DFT results

formula & symmetry & theory & result \\
\hline
Zr4TiIn5 & P4/mmm & r2SCAN meta-GGA & volume of the unit cell 213.3 Å³; number of formula units Z 1; volume per atom 21.33 Å³ \\
Ni & I4/mmm & optB88-vdW & volume of the unit cell (2 atoms) 21.84 Å³ \\
Ag₂O₇P₂Pd & C2/c & DFT (PBE) & volume of the unit cell 693.1 Å³; number of formula units Z 4 \\
CsNa₂RbSSe & Imm2 & rev-vdW-DF2 & volume of the unit cell 729.8 Å³; number of atoms in the cell 24 \\
AlCl₆Rb & P1 & DFT (PBEsol) & volume of the unit cell 264.9 Å³; number of atoms in the cell 8 \\
In₃La₁₂Sc & P4/mmm & r2SCAN meta-GGA & volume of the unit cell (16 atoms) 531.8 Å³ \\
AgPuO(PO4) & C2/c & r2SCAN meta-GGA & volume of the unit cell 479.7 Å³; number of formula units Z 4 \\
Co₃Ga₃Mn₃Nb₂Ta & Imm2 & SG4 & volume of the unit cell (Z = 2) 304.5 Å³; volume per atom 12.69 Å³ \\
CsF₄Rb₃ & Pm3̄m & DFT-LDA & volume of the unit cell 172.4 Å³; number of atoms in the cell 8 \\
InN₃Sc₂ & P3̄m1 & SevenNet-0 (machine-learned potential) & volume of the unit cell (Z = 1) 71.25 Å³; volume per atom 11.88 Å³ \\
Fe₂HfO₆Sr & P6̄m2 & DFT (PBEsol) & volume of the unit cell 135.4 Å³; number of formula units Z 1; volume per atom 13.54 Å³ \\
CdCrRh₂ & P4/mmm & AM05 & volume of the unit cell 56.50 Å³; number of formula units Z 1; volume per atom 14.13 Å³ \\
Mn₄N₅P & C222 & r2SCAN meta-GGA & volume of the unit cell 434.4 Å³; number of atoms in the cell 40 \\
Rb2KVO8 & I-42m & r2SCAN meta-GGA & volume of the unit cell 366.8 Å³; number of atoms in the cell 24; volume per atom 15.28 Å³ \\
K₂O₇PbSn₂Sr & P3 & SevenNet-0 (machine-learned potential) & volume of the unit cell (13 atoms) 281.2 Å³ \\
orthorhombic BaF₂ & - & PET-OMAD-S (machine-learned potential) & volume of the unit cell 211.0 Å³; number of atoms in the cell 12 \\